Simulation summary

Ag₄In₃ (I4mm) by BEEF-vdW => cell volume 309.7 Å³, number of atoms in the cell 14
TaWMo₂N₄ (Amm2) by PET-OMat-S (machine-learned potential) => cell volume V (16 atoms) 166.7 Å³, volume per atom 10.42 Å³
HfSi₂O₆ (C222) by MACE-MPA-0 (machine-learned potential) => cell volume 307.6 Å³, number of formula units Z 2, volume per atom 17.09 Å³
NaY₂AgSe₄ (P2/m) by r2SCAN+rVV10 => unit cell volume 195.0 Å³, number of formula units Z 1
NaNbO3 (R3m) by r2SCAN => volume of the conventional unit cell (hexagonal axes, Z = 3) 186.8 Å³
Rb₂TiBrCl₅ (I4mm) by PET-OMat-S (machine-learned potential) => unit-cell volume (18 atoms) 556.0 Å³
IrCo3Ni (Imm2) by MACE-MPA-0 (machine-learned potential) => volume of the unit cell 118.6 Å³, number of atoms in the cell 10
Co₅Si₃ (P6₃/mcm) by r2SCAN => cell volume 174.9 Å³, number of atoms in the cell 16
Sn₂Ge₃SiO₁₂ (Cmm2) by r2SCAN => unit cell volume 357.1 Å³, number of formula units Z 2
Hf₁₀Zn₄AlGa (Cmmm) by HSE06 => unit-cell volume 618.9 Å³, number of formula units Z 2
alpha-zirconium nitride iodide by vdW-DF2 => unit cell volume (6 atoms) 158.1 Å³
PtCu₂Zn₃ (P4/mmm) by PET-MAD-S 1.6 (machine-learned potential) => cell volume 78.39 Å³, number of formula units Z 1
LuScAsTe (R3m) by HISS => volume of the conventional unit cell (hexagonal axes, 12 atoms) 287.4 Å³, volume per atom 23.95 Å³
BaInBi (P-3m1) by r2SCAN+rVV10 => volume of the unit cell (6 atoms) 223.4 Å³
Ca₅Ga₂As₆ (Pbam) by r2SCAN => unit cell volume 620.4 Å³, number of formula units Z 2, volume per atom 23.86 Å³
Hf₁₁Ga₁₀ (I4/mmm) by r2SCAN => unit cell volume 1555 Å³, number of formula units Z 4